When Cu2CdTiTe4 (P-42m) is calculated with DFT-r2SCAN, the unit cell volume (Z = 1) is 235.5 Å³.
We ran r2SCAN+U+rVV10 on orthorhombic SrCuO2 and found that its unit-cell volume is 225.1 Å³, its number of formula units Z is 4 and its volume per atom is 14.07 Å³.